Compound; Space group; Theory; Remark; Result
ZnSr3K3; Imm2; r²SCAN; -; "vF (rms) 3.65 10⁵ m/s; plasma energy along the a direction 2.56 eV; ωp,b 2.66 eV; c-axis plasma frequency 2.35 eV"
CuRh3Ca2As4; P-4m2; r²SCAN; -; "unscreened Drude plasma frequency ħω_p 4.32 eV; lowest bare plasma energy over all polarisations 2.94 eV; lowest bulk plasmon energy 17.32 eV; −ε′/ε″ (633 nm) 0.62; solar-weighted absorptance of an optically thick sample 41 %; T_vis of a 10 nm film 46 %"
Ni2BaSi2O7; I4/mmm; GGA-PBEsol; not the ground state; lowest zone-centre optic mode frequency (negative when imaginary) -249.7 1/cm
MgInGaTe4; I-4; r2SCAN and r2SCAN+rVV10; signs depend on the cell's orientation; "r63 (ionic) -0.62 pm/V; r41 (ionic) -0.22 pm/V; r51 (ionic) 0.14 pm/V; r13 (ionic) 0.06 pm/V"